Al2In2PAsSb2 (Fmm2) (-2% uniaxial strain along [100]) was studied in PBEsol (remark: without LO-TO splitting), where its highest zone-center phonon frequency equals 376 cm-1.
UIBr₆ (C2/m) was studied in r²SCAN+rVV10, where its electron mass (normal to the ab plane) equals 1.1 m_e and its electron mass (along a) equals 4.9 m_e.
Within r²SCAN with HSE06 band edges, Si incorporated on the B sublattice in Na₃BP₂ (P2₁/c) (growth conditions most conducive to defect formation) is found to have a formation energy with Fermi level at valence band top (charge +1) of 0.85 eV, a formation energy with Fermi level at valence band top (charge 0) of 1.78 eV, a formation energy with Fermi level at valence band top (charge -1) of 3.31 eV, a formation energy with Fermi level at valence band top (charge -2) of 5.96 eV and a formation energy with Fermi level at valence band top (charge -3) of 9.34 eV.
A (0001) thin film of TaNb₂Co₉ (~12 Å thick, indexed on the ordered crystal's axes, outermost Co replaced by Ir) was studied in PBEsol+DMFT, where its largest lasting moment of a d shell in the paramagnet equals 0.279 μB, its largest instantaneous moment of a d shell equals 1.735 μB and its mass enhancement of the quasiparticles equals 1.378.
Within r²SCAN+rVV10, a BiTe₂Br₄(010) slab (P1̄) (outermost layer Te, subsurface Br and, on the other side, outermost layer Br, subsurface BiBr) is found to have a mean surface energy of 0.23 J/m², a filled surface states above valence top of 0.21 eV and a mean tensile surface stress averaged over directions of 0.0 N/m.
Within r²SCAN+rVV10, C18H20N2O6S2 (C2) is found to have a hole mass (at 8° from c) of 14 m_e.
Within r²SCAN+rVV10, a-HfAlON (26.4 at.% Hf, 14.2 at.% Al, 29.7 at.% O and 29.7 at.% N) (remark: a learned potential made the glass; this method failed its lab check; its conductivities tend to be low) is found to have a Allen-Feldman thermal conductivity (100 K) of 0.359 W/(m K), a Allen-Feldman thermal conductivity (150 K) of 0.504 W/(m K), a Allen-Feldman thermal conductivity (200 K) of 0.624 W/(m K), a Allen-Feldman thermal conductivity (250 K) of 0.718 W/(m K), a Allen-Feldman thermal conductivity (400 K) of 0.879 W/(m K) and a Allen-Feldman thermal conductivity (500 K) of 0.931 W/(m K).
Within HSE06 + SOC, holes in Au2SeS (Cm) is found to have a Seebeck coefficient at 600 K (doping 1e+18 per cm³) of 458 μV/K, a Seebeck coefficient at 600 K (doping 1e+19 per cm³) of 399 μV/K, a Seebeck coefficient at 600 K (doping 1e+20 per cm³) of 215 μV/K and a Seebeck coefficient at 600 K (doping 1e+21 per cm³) of 76 μV/K.
Li at an interstitial site in rutile MgF₂ (P4₂/mnm) (growth conditions most conducive to defect formation) was studied in r²SCAN with HSE06 band edges (remark: further charges may be stable), where its formation energy with Fermi level at valence band top (charge +1) equals -6.08 eV.
Within r2SCAN, LaTiSbO6 (P-31c) is found to have a field gradient Vzz (O) of 6.01 ×10²¹ V/m², a field gradient's asymmetry (O) of 0.36, a quadrupole coupling size (O) of 3.72 MHz and a highest NQR line (O) of 1.09 MHz.
Ba₂Zn₂O₂TeSe (P3m1) (calculated at 300 K) was studied in r2SCAN, where its lattice thermal conductivity (a) equals 3.4 W/(m K), its lattice thermal conductivity (b) equals 3.4 W/(m K) and its lattice thermal conductivity (c) equals 1.8 W/(m K).
olivine-type NaYGeO₄ was studied in r²SCAN shifted to the HSE06 gap, where its onset of direct absorption at 1 per μm equals 5.79 eV, its theoretical onset above band gap equals 0.25 eV, its onset of direct absorption at 10 per μm equals 6.59 eV, its direct absorption at 589 nm equals 0.00 per μm and its efficiency of an ideal solar cell 0.5 μm thick by direct absorption equals 0.0 %.
In₄Sn₃O₁₂ (P1) was studied in r2SCAN (remark: signs depend on the cell's orientation), where its piezoelectric stress coefficient (e21) equals 0.18 C/m², its piezoelectric stress coefficient (e22) equals -0.45 C/m², its piezoelectric stress coefficient (e23) equals 0.35 C/m², its piezoelectric stress coefficient (e24) equals -0.10 C/m², its piezoelectric stress coefficient (e25) equals -0.18 C/m² and its piezoelectric stress coefficient (e26) equals 0.26 C/m².
NbW₃Be₈ (P3m1) was studied in r2SCAN, where its interband ε2 (3 eV) equals 20 and its interband ε2 (5 eV) equals 10.
TaMnP (Pnma) was studied in r2SCAN, where its states at Fermi level with spin-orbit coupling equals 0.48 per eV per atom and its cohesive energy with spin-orbit coupling equals 5.49 eV/atom.
Within r²SCAN+rVV10, amorphous Al29Ti27Zr25Hf19 oxide (remark: a learned potential made the glass) is found to have a harmonic heat capacity (500 K) of 0.578 J/(g K) and a harmonic heat capacity (600 K) of 0.601 J/(g K).
Within r2SCAN, Y₆Al₂SiS₁₄ (P3) is found to have a hole mass (in the ab plane) of 1.9 m_e and a hole mass (along c) of 9.3 m_e.
C incorporated on the As sublattice in Ga₅As₃S₃ (Pmm2) (1c (0.5, 0, 0.26)) was studied in HSE06, where its transition level above valence band (0/-1) equals 0.03 eV and its transition level below conduction band (0/-1) equals 1.68 eV.
FePd₈ (I4/mmm) was studied in r2SCAN, where its volume equals 14.7 Å³/atom.
Within r²SCAN shifted to the HSE06 gap, SrZnF4 (Cmc21) is found to have a refractive index at 589 nm (along a) of 1.49, a refractive index at 589 nm (along b) of 1.48 and a refractive index at 589 nm (along c) of 1.49. Experiment gives SrZnF4 (I41/a) a refractive index of 1.455 (at 589 nm, in the basal plane) and a refractive index of 1.446 (at 589 nm, along c).
Within r²SCAN with HSE06 band edges, a Rh₂Si/AlGaN₂(0001) stack (remark: this method failed its lab check) is found to have an electron barrier of 2.13 eV and a hole barrier of 2.05 eV.
Within SOGGA11, WNbGeSi₃ (Cm) is found to have a density of states within about 0.2 eV of the Fermi level of 0.273 states/eV per atom.
MnPdCuAu (I-4m2) was studied in r2SCAN, where its electrons per atom (filled shells, Mn 3d) equals 5.5, its band centre from the Fermi level (filled shells, Mn 3d) equals -3.63 eV, its electrons per atom (filled shells, Pd 4d) equals 9.5, its band centre from the Fermi level (filled shells, Pd 4d) equals -3.37 eV, its electrons per atom (filled shells, Cu 3d) equals 9.8 and its band centre from the Fermi level (filled shells, Cu 3d) equals -2.83 eV.
Within PBEsol+DMFT, YRu₂GeSi (I4mm) (+1% equibiaxial strain in (001)) is found to have a largest lasting moment of a d shell in the paramagnet of 0.055 μB, a largest instantaneous moment of a d shell of 1.436 μB and a mass enhancement of the quasiparticles of 1.081.
Within TASK, RbKSb2S4 (C2) (-0.8% biaxial strain in the (001) plane) is found to have a theoretical smallest direct gap of 2.741 eV.
Within r2SCAN, Ba3Sc2AmO9 (P-3m1) is found to have a sizes of spin moments (with spin-orbit coupling, Am) of 2.90 μB.
Within r2SCAN, Rh₄Pt₅Zn (P4/mmm) is found to have a volume of 14.4 Å³/atom.
Within r²SCAN+rVV10, AgBi₃Te₅ (C2/m) is found to have a mean electron effective mass of 0.29 m_e.
Within r2SCAN, BaPdO₃ (P6₃cm) is found to have a rms displacement at 298 K (Ba, c) of 0.106 Å, a rms displacement at 298 K (Ba, perpendicular to c) of 0.091 Å, a rms displacement at 298 K (Pd, c) of 0.060 Å, a rms displacement at 298 K (Pd, perpendicular to c) of 0.077 Å, a rms displacement at 298 K (O, c) of 0.084 Å and a rms displacement at 298 K (O, perpendicular to c) of 0.096 Å.
Within PBEsol, HfMo2TiN2 (Pm) is found to have a density of states within about 0.2 eV of the Fermi level of 0.446 states/eV per atom, a shear modulus (Hill average) of 148.2 GPa, a Young's modulus (Hill average) of 374.1 GPa, a Drude plasma energy (mean over directions) of 4.367 eV, a resistivity times mean free path, ρλ (mean over directions) of 11.99 10⁻¹⁶ Ω m² and a Poisson's ratio (Hill average) of 0.262.
Holes in the valence band of CoSbP (P2₁/c) was studied in r²SCAN + SOC (remark: The undoped crystal's own electrons and holes change the coefficient by 10 μV/K or more up to 10¹⁸ per cm³ at 300 K, up to 10¹⁹ at 600 K and up to 10²⁰ at 900 K, and the second set's often at heavier doping and lower temperature too. Those values hang on the gap, and on giving electrons and holes the same relaxation time. r2SCAN usually makes a gap too narrow. HSE06 gives these bands a gap of 0.28 eV), where its highest power factor over relaxation time (300 K) equals 7.7 ×10¹⁰ W/(m K² s), its highest power factor over relaxation time (600 K) equals 26 ×10¹⁰ W/(m K² s) and its highest power factor over relaxation time (900 K) equals 52 ×10¹⁰ W/(m K² s).
Within r2SCAN, Ba3BiRuIrO9 (Cc) is found to have a sizes of spin moments (with spin-orbit coupling, Ru) of 1.19 μB and a sizes of spin moments (with spin-orbit coupling, Ir) of 0.06 μB.